Calculations on Nb1 Pt2 Ru1 (P4/mmm, No. 123) with r²SCAN yield a single-crystal elastic constant C11 of 432 GPa, a single-crystal elastic constant C12 of 215 GPa, a single-crystal elastic constant C13 of 210 GPa, a single-crystal elastic constant C33 of 438 GPa, a single-crystal elastic constant C44 of 181 GPa and a single-crystal elastic constant C66 of 181 GPa.

With r²SCAN, we obtain for a (201) slab of Ge2 Li1 Sr2 (P4/mbm, No. 127) a r²SCAN adsorption energy E_ads of molecularly adsorbed NH3 of -0.71 eV.

Calculations on Fr2 I4 Se1 (I4/mmm, No. 139) with r2SCAN+rVV10 yield an energy above the hull (EAH) of 64 meV/atom, a density ρ of 4.72 g/cm^3 and a ΔEf with SOC of -0.958 eV atom⁻¹.

With r²SCAN, we obtain for the (221) surface of CaPd4P2 (P42/mnm) a surface energy of 1.13 J m⁻².